C₁₀H₈BCl₂N₂ in P1̄
functional: r2SCAN+rVV10
electron effective mass: 3.30 electron masses

MnIrZn₂ in I4/mmm
functional: r²SCAN
mean Bader charge (Mn): 0.80 e
mean Bader charge (Ir): -1.25 e
mean Bader charge (Zn): 0.22 e

CuMgF₅ in C2/c
functional: r²SCAN
magnetic moment: 0.00 μB per atom

In₂Te₂Se in Cc
functional: r2SCAN+rVV10
hole mass (along b): 0.39 m_e
hole mass (at 19° from c): 0.69 m_e
hole mass (at 19° from the normal to the bc plane): 2.1 m_e